Task: estimate the r2SCAN result for Sc4Se5S (C2/m, #12).
Answer: Sc 3d PDOS at EF (states/eV/Sc atom) 0.052, Se 4p PDOS at EF (states/eV/Se atom) 0.031 and S 3p PDOS at EF (states/eV/S atom) 0.002

Task: estimate the r2SCAN+rVV10 result for CsTi5Te8 (C2/m).
Answer: Ti 3d PDOS at EF (states/eV/Ti atom) 0.85, Te 5s PDOS at EF (states/eV/Te atom) 0.005 and Te 5p PDOS at EF (states/eV/Te atom) 0.10

Q: What does r2SCAN give for Cu5SnP (P4/mmm, #123)?
A: The Cu 3d PDOS at EF (states/eV/Cu atom) is 0.11, the Sn 5s PDOS at EF (states/eV/Sn atom) is 0.078, the Sn 5p PDOS at EF (states/eV/Sn atom) is 0.46 and the P 3p PDOS at EF (states/eV/P atom) is 0.38.

Q: What does r2SCAN give for dizirconium silicide (Zr2Si) (Pnma, #62)?
A: The Zr 4d PDOS at EF (states/eV/Zr atom) is 0.93 and the Si 3p PDOS at EF (states/eV/Si atom) is 0.18.

Q: What does r2SCAN give for Pt2Cu5 (C2/c, #15)?
A: The Pt 5d PDOS at EF (states/eV/Pt atom) is 0.33 and the Cu 3d PDOS at EF (states/eV/Cu atom) is 0.13.

Q: What does r2SCAN+rVV10 give for Cu3WTe4 (P-43m)?
A: The Cu 3d PDOS at EF (states/eV/Cu atom) is 0.12, the W 5d PDOS at EF (states/eV/W atom) is 2.10, the Te 5s PDOS at EF (states/eV/Te atom) is 0.015 and the Te 5p PDOS at EF (states/eV/Te atom) is 0.36.

Task: estimate the r2SCAN result for Nb6VRh (Pm-3, #200).
Answer: Nb 4d PDOS at EF (states/eV/Nb atom) 0.88, V 3d PDOS at EF (states/eV/V atom) 1.38 and Rh 4d PDOS at EF (states/eV/Rh atom) 0.36

Task: estimate the r2SCAN result for La2Ni5Ga3 (Ibam).
Answer: La 5d PDOS at EF (states/eV/La atom) 0.63, La 4f PDOS at EF (states/eV/La atom) 0.073, Ni 3d PDOS at EF (states/eV/Ni atom) 0.63, Ga 4s PDOS at EF (states/eV/Ga atom) 0.062 and Ga 4p PDOS at EF (states/eV/Ga atom) 0.47